CoFeIrZn [F-43m] by r²SCAN -> theoretical band gap Eg 0.00 eV
W4YZr [F-43m] by r²SCAN -> plasma energy 4.08 eV, √⟨v_F²⟩ 4.10 ×10⁵ m/s, ρ0 × λ 13.9 ×10⁻¹⁶ Ω m²
SrNi2TeO6 [R3] by r2SCAN+U shifted to the HSE06 gap -> RI (long-wavelength limit) 1.98, electronic dielectric constant 3.92, 589 nm refractive index 2.03, zero-frequency electronic birefringence Δn(0) 0.028, optical anisotropy Δn (589 nm) 0.029, Abbe's number 30
F4S [Fdd2], (010) surface by r2SCAN+rVV10 -> E_vac − E_VBM 8.62 eV
CoCrPt2 [P4/mmm] by r²SCAN -> Co–Pt nearest-neighbor distance 2.68 Å, Cr–Pt nearest-neighbor distance 2.68 Å
BaRh6Si4 [P-6m2] by r²SCAN -> second-order elastic constant C11 287 GPa, second-order elastic constant C12 114 GPa, second-order elastic constant C13 151 GPa, second-order elastic constant C33 282 GPa, second-order elastic constant C44 97.7 GPa
CaYCuSe3 [Cmcm] by r²SCAN -> E_above_hull 0.0 meV atom⁻¹, cohesive energy Ec 4.68 eV atom⁻¹, volumetric mass density 5.10 g/cm^3
CoLaMnP2 [I-4m2] by r2SCAN+SOC -> Co orbital moment for magnetization along [1 −1 0] 0.069 μ_B
NbW2 [P-3m1], (10-10) surface, 7.8 Å film by r²SCAN -> surface energy per unit area 3.40 J m⁻²
C2CaO4 [Pmna], hydrogen in an interstitial position, in the growth environment that most promotes this defect by r2SCAN with HSE06 band edges -> midgap formation energy 1.19 eV
As2Bi2Sc5 [Cmce] by r²SCAN -> D(EF) with spin-orbit interaction 0.59 per eV per atom
As2K2LiMn [Ibam] by HSE06 -> theoretical band gap in one spin channel 2.35 eV
Ag2Ga2Mg [I4/mmm] by r²SCAN -> worst-axis ρ0λ 15.1 ×10⁻¹⁶ Ω m²
Zr4InC2Sb [P-6m2] by r²SCAN -> DOS(EF) 0.34 per eV per atom
Lu4NiAu3Pb4 [P-43m] by r²SCAN -> volume 24.3 Å3/atom
BaAu4In [C2/m] by r²SCAN -> worst-axis ρ0λ 29.5 ×10⁻¹⁶ Ω m²
C15 NbCr2 [Fd-3m], +1.6% uniaxial strain along [001] by r²SCAN -> volumetric mass density 7.886 g/cm^3, average distance from each atom to its closest neighbor 2.571 Å, minimum distance from Nb to its nearest neighbors 2.855 Å, maximum first-shell Nb–neighbour separation r_max 2.998 Å, average lateral strain -0.617 % [experiment: unstrained NbCr2 (Fd-3m): density = 7.76 g/cm³]
O4WYb [Cmmm] by r²SCAN -> ΘD (elastic) 395.6 K
Al5CuRe8 [P4mm] by r²SCAN -> net magnetization 0.00 Bohr magnetons per atom
cubic spinel Al2S4Zn by r²SCAN -> electron density-of-states effective mass 0.90 m_0, Nc at 300 K 2.2e+19 per cm³, gap to the next-higher conduction band 0.00 eV, mh* 0.74 m_0, valence band DOS mass 5.7 m_0, effective density of states at the valence band edge at 300 K 3.4e+20 per cm³
Cd3Mg2S4Te [I-4m2], (100) surface, terminated by Cd3Mg2S4Te over Cd3Mg2S4Te by r2SCAN+rVV10 -> surface energy per unit area 0.56 J m⁻²
Ba2Li3N4Nb [C2/c] by r2SCAN shifted to the HSE06 gap -> refractive index for 589 nm light polarised at an angle of 3° to the a-axis 2.45, refractive index at 589 nm nearly normal to the ab plane 2.45, refractive index at 589 nm for light polarized along b 2.50
Fe2O3Pr2Se2 [I4/mmm] by r²SCAN (remark: 4f levels left out) -> E_above_hull 43 meV atom⁻¹, volumetric mass density 6.48 g/cm^3, total magnetization excluding 4f moments 0.00 μB per formula unit
BaNp(PO4)2 [C2/c] by r2SCAN and HSE06 -> electronic dielectric constant 3.23, ε0 − ε∞ 10.2, refraction index 1.80, Δn 0.124, reflectivity below the band gap 0.081, electronic polarizability αe 16.1 Å³ per formula unit